First-principles data

WC gives ZnS (P4_2/mnm) a volume of the unit cell (Z = 4) of 165.8 Å³.
r2SCAN predicts that Mg2Zn2SSe3 (P3m1) has a volume of the unit cell (8 atoms) of 189.1 Å³.
PET-OMat-S (machine-learned potential) gives Sc4Os2InAl (Pmmm) a volume of the unit cell of 151.4 Å³ and a number of formula units Z of 1.
PBE gives VHfTaC3 (P3m1) a volume of the unit cell (24 atoms) of 262.9 Å³.
HSE06 predicts that beta-MoGe2 (I4/mmm) has a volume of the unit cell of 89.02 Å³ and a number of atoms in the cell of 6.
r2SCAN predicts that IrBa2KO6 (P2_1/c) has a volume of the unit cell (20 atoms) of 325.2 Å³.
PBEsol predicts that AlLiPCl (P6_3mc) has a volume of the unit cell (8 atoms) of 179.9 Å³.
r2SCAN+rVV10 predicts that NiScAlS4 (Pnma) has a volume of the unit cell (Z = 4) of 533.7 Å³.